Q: What does derived from AMSET without the carriers' screening of phonons (r²SCAN's bands fitted to HSE06's, with spin-orbit coupling), and from the phonons' Boltzmann equation (r²SCAN+U+rVV10) give for CsNi₂CoO₆ (#162) (temperature: 300)?
A: The maximum n-type thermoelectric figure of merit at 600 K (κL scaled from 300 K) is 0.010.

Q: What does derived from AMSET without the carriers' screening of phonons (r²SCAN's bands fitted to HSE06's, with spin-orbit coupling), and from the phonons' Boltzmann equation (r²SCAN+rVV10) give for HgCd₂Se₃ (#9)?
A: The maximum n-type thermoelectric figure of merit at 600 K (κL scaled from 300 K) is 0.54.

Task: estimate the derived from AMSET without the carriers' screening of phonons (r²SCAN's bands fitted to HSE06's, with spin-orbit coupling), and from the phonons' Boltzmann equation (r²SCAN+rVV10) result for ordered Sn₀.₅Ge₀.₅Te (#186).
Answer: maximum n-type thermoelectric figure of merit at 600 K (κL scaled from 300 K) 1.09